First-principles data

DFT-r2SCAN run on InNbS2 in P-6m2 finished: unit-cell volume = 83.36 Å³, number of formula units Z = 1
DFT-PBEsol run on Hf6AlBSb in P-6 finished: conventional cell volume = 169.9 Å³, number of atoms in the cell = 9, volume per atom = 18.87 Å³
HSE12 run on tetragonal EuC2 in I4/mmm, #139 finished: cell volume V (Z = 2) = 111.2 Å³
DFT-r2SCAN run on orthorhombic In4NAs3 in Amm2, #38 finished: cell volume V (Z = 2) = 397.2 Å³
DFT-r2SCAN run on tetragonal NaBCl4 in I-42m, #121 finished: unit cell volume (Z = 2) = 280.8 Å³, volume per atom = 23.40 Å³
DFT-PBEsol run on Y3NiGe2 in Pnma finished: conventional cell volume (Z = 4) = 518.9 Å³
DFT-HSE06 run on tetragonal Pd2Zr in I4/mmm, #139 finished: cell volume = 102.7 Å³, number of formula units Z = 2
DFT-r2SCAN run on LiGaTe2 in P3m1 finished: volume of the conventional unit cell = 108.2 Å³, number of formula units Z = 1, volume per atom = 27.04 Å³
DFT-HSE06 run on monoclinic Ta2Hg3F12 in C2/m, #12 finished: unit-cell volume = 859.5 Å³, number of atoms in the cell = 34, volume per atom = 25.28 Å³
DFT-r2SCAN run on tetragonal Zn8Co4La in I4/mmm, #139 finished: volume of the conventional unit cell (Z = 2) = 377.5 Å³
rVV10 run on Sn2HfF8 in C2/m finished: volume of the conventional unit cell (22 atoms) = 376.2 Å³
DFT-r2SCAN run on monoclinic Zn5CaSe6 in C2/m, #12 finished: cell volume V (24 atoms) = 491.6 Å³, volume per atom = 20.48 Å³
DFT-r2SCAN run on CsAgCl2 in Pna21 finished: unit cell volume (Z = 4) = 531.8 Å³
HISS run on orthorhombic Pb3PtLa2 in Imm2, #44 finished: cell volume V = 361.2 Å³, number of atoms in the cell = 12, volume per atom = 30.10 Å³
DFT-r2SCAN run on monoclinic Si5O2N2 in P21, #4 finished: conventional cell volume (18 atoms) = 270.9 Å³
r2SCAN+U run on orthorhombic TiMn2O5 in Cmcm, #63 finished: unit cell volume = 367.0 Å³, number of formula units Z = 4